Simulation summary

With r2SCAN, we obtain for NiMn2S4 in #74 a magnetic moment per formula unit of 6.12 μB.
With optPBE-vdW, we obtain for Sr2V2O5 in #47 (remark: another spin order may be lower) a total magnetic moment of 1.53 μB per formula unit.